Compound & Space group & Method & Remark & Result \\
\hline
TaNb$_3$N$_4$ & Imm2 & PET-MAD-S 1.6 (machine-learned potential) & - & cell volume 174.4 Å³; number of formula units Z 2 \\
Mn$_2$Ti$_3$O$_8$ & C2/m & r2SCAN+U & - & cell volume 295.1 Å³; number of atoms in the cell 26; volume per atom 11.35 Å³ \\
Sc$_4$TiN$_5$ & I4/mmm & r²SCAN & - & cell volume 218.8 Å³; number of formula units Z 2 \\
C$_{19}$H$_{18}$N$_2$O & Cc & r2SCAN+rVV10 & - & cell volume 1422 Å³; number of atoms in the cell 160 \\
LaZrP$_2$ & R$\bar{3}$m & PBEsol & - & cell volume (hexagonal axes, 12 atoms) 259.5 Å³ \\
WMoSe$_4$ & Cmm2 & GFN1-xTB (tight binding) & doubtful: it relaxed to a cell whose proportions differ from the given one's by over 8% & cell volume 233.7 Å³; number of formula units Z 2 \\
LaY$_3$ & Cmcm & r²SCAN & - & cell volume (Z = 4) 559.5 Å³ \\
Ti$_5$Al$_4$ & P6$_3$/mcm & HSE06 & - & cell volume (18 atoms) 288.6 Å³ \\
GaBiO & R$\bar{3}$m & rev-vdW-DF2 & - & cell volume (hexagonal axes, Z = 6) 332.3 Å³; volume per atom 18.46 Å³ \\
CaNi35Zn44 & P-1 & r²SCAN & - & cell volume (80 atoms) 960.0 Å³; volume per atom 12.00 Å³ \\
CuIrSiS$_4$ & Imma & PET-OMat-S (machine-learned potential) & - & cell volume 475.7 Å³; number of atoms in the cell 28; volume per atom 16.99 Å³ \\
B$_2$CS & I$\bar{4}$2d & MACE-MPA-0+D3(BJ) (machine-learned potential) & - & cell volume 144.9 Å³; number of atoms in the cell 16 \\
PbGe$_3$O$_8$ & Cmmm & revPBE & - & cell volume (24 atoms) 275.8 Å³; volume per atom 11.49 Å³ \\
NaAuH$_2$S$_2$ & Pm & PBEsol & - & cell volume 100.1 Å³; number of atoms in the cell 6 \\
KLaTi$_2$O$_6$ & I$\bar{4}$2m & SevenNet-0 (machine-learned potential) & - & cell volume 243.3 Å³; number of atoms in the cell 20 \\
zinc-blende GaSb & F-43m & HSE06 & - & cell volume 232.5 Å³; number of atoms in the cell 8 \\
GdPt2Zn3 & P6/mmm & r²SCAN & - & cell volume 103.3 Å³; number of formula units Z 1 \\
Rh$_2$TiAl & Fm$\bar{3}$m & r²SCAN & - & cell volume (Z = 4) 224.5 Å³; volume per atom 14.03 Å³ \\
GaSc$_3$N$_4$ & I4/mmm & PBE & - & cell volume (32 atoms) 358.5 Å³ \\
Ta$_2$NbCo$_2$Cu & I4/mmm & r²SCAN & - & cell volume (Z = 4) 340.2 Å³ \\
In4Al2P3Sb3 & P3m1 & HISS & - & cell volume (Z = 1) 334.0 Å³ \\
Mn$_2$SeS & Pmmn & r2SCAN+rVV10 & - & cell volume 144.6 Å³; number of atoms in the cell 8; volume per atom 18.07 Å³ \\
TlGaSSe & P6$_3$mc & SCAN+rVV10 & - & cell volume (Z = 2) 204.6 Å³; volume per atom 25.58 Å³ \\
GdNi$_4$Si & Cmmm & r²SCAN & - & cell volume (12 atoms) 161.2 Å³ \\
HgZnTe$_2$ & P6$_3$mc & r²SCAN & - & cell volume 254.5 Å³; number of formula units Z 2; volume per atom 31.81 Å³ \\
Zn$_2$Hg$_2$Se$_2$STe & Pm & Stillinger-Weber (force field) & - & cell volume 207.4 Å³; number of atoms in the cell 8 \\
LaPt$_3$Ge & P4mm & PBEsol+U & - & cell volume 94.35 Å³; number of atoms in the cell 5 \\
Ba$_2$ZrTiN$_4$ & P4mm & SevenNet-l3i5 (machine-learned potential) & - & cell volume (8 atoms) 140.4 Å³ \\
BaMnP & P4/nmm & SevenNet-l3i5 (machine-learned potential) & doubtful: it relaxed to a cell whose proportions differ from the given one's by over 8% & cell volume (Z = 2) 151.5 Å³ \\
CsAgTeCl$_6$ & P312 & SevenNet-l3i5 (machine-learned potential) & - & cell volume 333.0 Å³; number of atoms in the cell 9 \\
Mn$_3$AuZn$_2$ & P$\bar{3}$m1 & PBEsol & - & cell volume 84.83 Å³; number of atoms in the cell 6; volume per atom 14.14 Å³ \\
MgAlInHfO$_6$ & R3 & PBEsol & - & cell volume (hexagonal axes, 30 atoms) 329.5 Å³ \\